Compound, Symmetry, Functional, Interband imaginary permittivity ε″ at 3 eV, Interband imaginary permittivity ε″ at 5 eV
BiIn2Mg9, P4/mmm, r²SCAN, 8.3, 1.7